Crystal & Space group & Theory & Result \\
\hline
hexagonal LaPPd & P6$_{3}$/mmc, No. 194 & PBEsol & cell volume V (Z = 2) 122.4 Å³ \\
orthorhombic AgCu$_{5}$ & Pmmm, No. 47 & EAM (force field) & unit-cell volume 78.68 Å³; number of formula units Z 1 \\
rhombohedral Bi$_{2}$LiNbO$_{6}$ & R3, No. 146 & PBE0 & unit cell volume (hexagonal axes, 30 atoms) 406.1 Å³; volume per atom 13.54 Å³ \\
cubic perovskite barium titanate & - & r2SCAN & cell volume (5 atoms) 64.27 Å³ \\
monoclinic BaHf$_{2}$O$_{5}$ & C2/m, No. 12 & r2SCAN & unit cell volume 716.2 Å³; number of formula units Z 6 \\
NiSbP & Cc & r2SCAN & conventional cell volume (12 atoms) 226.9 Å³ \\
tetragonal AsGeRu$_{2}$Sr & I4mm, No. 107 & PET-OMat-S (machine-learned potential) & unit cell volume (10 atoms) 197.0 Å³ \\
Hf2ZrN4 & C2/m & r2SCAN & volume of the conventional unit cell 186.2 Å³; number of formula units Z 2 \\
CrB-type GaLa & Cmcm, No. 63 & r2SCAN & conventional cell volume (Z = 4) 224.2 Å³ \\
orthorhombic AlAs$_{2}$In$_{3}$P$_{2}$ & Fmm2, No. 42 & r2SCAN & conventional cell volume 817.4 Å³; number of atoms in the cell 32 \\
tetragonal Al$_{2}$Ru & I4/mmm, No. 139 & LDA & conventional cell volume (6 atoms) 80.52 Å³ \\
monoclinic As$_{3}$PSi$_{2}$Zn$_{2}$ & C2, No. 5 & PBEsol & cell volume V (16 atoms) 330.7 Å³ \\
rock-salt SiC & Fm-3m & PBE & cell volume 67.50 Å³; number of atoms in the cell 8; volume per atom 8.438 Å³ \\
triclinic CoNbO$_{6}$V & P1, No. 1 & SevenNet-l3i5 (machine-learned potential) & cell volume (9 atoms) 110.2 Å³ \\
tetragonal Cu$_{2}$O$_{2}$Sr & I4$_{1}$/amd, No. 141 & PBE0 & unit cell volume (20 atoms) 295.8 Å³ \\
LaAg3Sb2 & P-3m1 & SevenNet-l3i5 (machine-learned potential) & unit cell volume (6 atoms) 146.2 Å³ \\